First-principles data

According to HSE06, Ca₂NaRbI₆ (space group P3̄1m, no. 162) has a calculated band gap of 5.15 eV.

At the HSE06 level, GaAuS₂ (space group I4̄2d, no. 122) shows a calculated band gap of 1.00 eV.

According to HSEsol, CdBa₇As₁₆S₃₂ (space group P1, no. 1) has a calculated band gap of 2.27 eV.

At the PBEsol level, Fe6SnSi (space group P4/mmm) shows a calculated band gap of 0.00 eV.

At the revTPSS level, Os₂BaAs₂ (space group I4/mmm, no. 139) shows a calculated band gap of 0.00 eV.

At the RS-DDH level, BeH₂ (space group I4̄2d, no. 122) shows a calculated band gap of 6.94 eV.

At the PBEsol level, NaFe2Sb2 (space group I4/mmm) shows a calculated band gap of 0.00 eV.

According to HSE06, Hg2Cd2Se3Te (space group Pm) has a calculated band gap of 0.32 eV.

According to optB86b-vdW, RhW₅ (space group P4/mmm, no. 123) has a calculated band gap of 0.00 eV.

According to HSE06, WIn₂TlF₈ (space group C2/m, no. 12) has a calculated band gap of 0.89 eV.

According to HSE06, TiYCsSe₄ (space group P2₁/m, no. 11) has a calculated band gap of 2.53 eV.

At the HSE06 level, ZnCa₂Si₂O₇ (space group P4̄2₁m, no. 113) shows a calculated band gap of 5.92 eV.